Calculated properties

PBEsol gives cubic Ba4N3F in No. 221 a ΔEf of -0.9 eV per atom. r2SCAN predicts that Cs2YCu3F12 in C2/m has a ΔEf of -2.7 eV per atom. BEEF-vdW predicts that monoclinic Bi2ScS4Br in No. 12 has a ΔEf of -1.0 eV per atom. r2SCAN gives monoclinic Cu2Pt7Pd3 in No. 10 a ΔEf of 0.0 eV per atom. r2SCAN predicts that rhombohedral InGeO in No. 166 has a ΔEf of -0.7 eV per atom. HSE06 predicts that cubic WZnBa2O6 in No. 225 has a ΔEf of -2.5 eV per atom. r²SCAN+rVV10 gives tetragonal La4SrTe5 in No. 139 a ΔEf of -1.9 eV per atom. SOGGA gives orthorhombic TiZr2N3 in No. 71 a ΔEf of -1.9 eV per atom.